First-principles data

rhombohedral tungstia (WO3) (space group R-3c, No. 167)
functional: r2SCAN
E_f: -2.27 eV per atom
measured: WO3 (monoclinic, P21/c): formation enthalpy = -842.7 kJ/mol, or -2.184 eV/atom (298 K)

hexagonal PaNb3O10 (protactinium niobium oxide) (space group P6mm, No. 183)
functional: r2SCAN+rVV10
E_f: -3.10 eV per atom